Q: What does r2SCAN+rVV10 with HSE06 band edges give for Pca21 PtGeSe(010) on Pnma SrZrO3(010)?
A: The barrier height for holes going from the film to the substrate is 0.62 eV and the barrier height for electrons going from the substrate to the film is -3.78 eV.

Q: What does r2SCAN+rVV10 with HSE06 band edges give for the trigonal CaMg2As2 (0001)/cubic strontium titanate (110) heterojunction?
A: The barrier height for holes going from the film to the substrate is 3.01 eV and the barrier height for electrons going from the substrate to the film is 1.51 eV.

Task: estimate the r2SCAN+rVV10 with HSE06 band edges result for the tetragonal digallium pentatelluride (101)/rhombohedral calcium cyanamide (11-20) heterojunction.
Answer: barrier height for holes going from the film to the substrate 1.01 eV and barrier height for electrons going from the substrate to the film -2.35 eV

Q: What does r2SCAN+rVV10 with HSE06 band edges give for the rhombohedral RbHoS2 (10-14)/trigonal magnesium chloride (0001) heterojunction (remark: 4f levels left out)?
A: The barrier height for holes going from the film to the substrate is 4.14 eV and the barrier height for electrons going from the substrate to the film is 0.30 eV.